Computed values

## SrAg₂Se₂ [P-3m1]
WC results
cell volume: 119.1 Å³
number of atoms in the cell: 5

## TaSnSi₂CGe₃ [Cm]
PET-MAD-S 1.6 (machine-learned potential) results
cell volume: 333.9 Å³
number of formula units Z: 2

## Au₂Al [Pnma]
r2SCAN results
cell volume (Z = 4): 199.6 Å³

## ordered TaMn₂Ge₀.₅Si₀.₅ [P4/mmm]
r2SCAN results
remark: doubtful: it relaxed to a cell whose proportions differ from the given one's by over 8%
cell volume (8 atoms): 112.5 Å³

## RuIrNi₃Al₅ [Cm]
PBEsol results
cell volume: 268.0 Å³
number of atoms in the cell: 20

## Fe2Co3Ni3 [Pmmm]
PBEsol results
cell volume: 84.56 Å³
number of atoms in the cell: 8
volume per atom: 10.57 Å³

## C40 molybdenum disilicide
PET-OMat-S (machine-learned potential) results
cell volume (Z = 3): 121.8 Å³

## Ti2Pd2GeSi [R3m]
r2SCAN results
cell volume (hexagonal axes): 304.9 Å³
number of atoms in the cell: 18

## NaSr3Th2Cu5Si5 [R3m]
r²SCAN+rVV10 results
cell volume (hexagonal axes, Z = 3): 1100 Å³

## Ca2Ni2O5 [C2]
r²SCAN+U results
cell volume (Z = 2): 250.2 Å³

## Ti2HfNbC4 [P4mm]
HSE06 results
cell volume: 87.32 Å³
number of formula units Z: 1

## AuCu [Pm-3m]
r2SCAN results
cell volume: 29.00 Å³
number of atoms in the cell: 2

## ordered Cs₀.₇₅Rb₀.₂₅F [Pm-3m]
r2SCAN results
cell volume: 209.0 Å³
number of atoms in the cell: 8
volume per atom: 26.12 Å³

## GaAlN2 [Pca21]
r2SCAN results
cell volume (16 atoms): 174.4 Å³
volume per atom: 10.90 Å³

## HfV₅ [P-3m1]
r2SCAN results
cell volume: 88.21 Å³
number of formula units Z: 1

## Ir₅Cu [P4/mmm]
SevenNet-l3i5 (machine-learned potential) results
cell volume (6 atoms): 84.30 Å³
volume per atom: 14.05 Å³